First-principles data

Task: estimate the r2SCAN meta-GGA result for orthorhombic H5 Li1 Pd1 Sr2 (Pmmm, No. 47).
Answer: conventional cell volume 112.5 Å³ and number of formula units Z 1

Task: estimate the r2SCAN+rVV10 result for GaAsO4 (Pnc2).
Answer: unit cell volume (12 atoms) 111.1 Å³

Task: estimate the r2SCAN meta-GGA result for orthorhombic Ag1 Ca3 In2 (Cmmm, No. 65).
Answer: volume of the unit cell (Z = 2) 325.9 Å³

Q: What does r2SCAN meta-GGA give for Mn2Ge (F-43m)?
A: The cell volume V is 197.8 Å³ and the number of formula units Z is 4.

Q: What does r2SCAN+rVV10 give for monoclinic Cs3 Li1 S6 Th2 (C2/m, No. 12)?
A: The unit cell volume is 729.4 Å³ and the number of atoms in the cell is 24.

Task: estimate the DFT (PBEsol) result for GaAl3P2Sb2 (Cm).
Answer: unit cell volume 390.6 Å³ and number of atoms in the cell 16

Q: What does r2SCAN meta-GGA give for Ba8IrPd3 (C222)?
A: The unit cell volume (Z = 2) is 1087 Å³ and the volume per atom is 45.30 Å³.

Task: estimate the sX-LDA result for monoclinic Ag2 As1 Bi1 O6 (C2, No. 5).
Answer: cell volume V 259.9 Å³ and number of formula units Z 2

Task: estimate the PET-MAD-S 1.6+D3(BJ) (machine-learned potential) result for trigonal Ag1 S2 Y1 (P3m1, No. 156).
Answer: volume of the conventional unit cell (4 atoms) 91.91 Å³

Q: What does r2SCAN meta-GGA give for tetragonal As2 Co1 La1 Ru1 (I-4m2, No. 119)?
A: The volume of the unit cell is 184.3 Å³, the number of formula units Z is 2 and the volume per atom is 18.43 Å³.

Task: estimate the PET-OMat-S (machine-learned potential) result for orthorhombic Bi2 O6 Te1 (Cmce, No. 64).
Answer: volume of the unit cell 501.5 Å³, number of atoms in the cell 36 and volume per atom 13.93 Å³

Q: What does r2SCAN meta-GGA give for cubic Nb6 Ru1 Sn1 (Pm-3, No. 200)?
A: The conventional cell volume (8 atoms) is 142.2 Å³.

Q: What does rev-vdW-DF2 give for alpha-TiNI (Pmmn)?
A: The cell volume is 125.0 Å³ and the number of atoms in the cell is 6.

Task: estimate the PET-OMAD-S (machine-learned potential) result for rhombohedral Cu1 Se2 Zn1 (R3m, No. 160).
Answer: unit-cell volume (hexagonal axes) 251.5 Å³ and number of formula units Z 3

Q: What does DFT (PBEsol) give for trigonal N3 Ti1 Zr2 (P-3m1, No. 164)?
A: The cell volume (6 atoms) is 65.94 Å³ and the volume per atom is 10.99 Å³.

Task: estimate the BLYP result for cubic Ag3 F1 O4 S1 (P-43m, No. 215).
Answer: volume of the unit cell 138.0 Å³, number of atoms in the cell 9 and volume per atom 15.34 Å³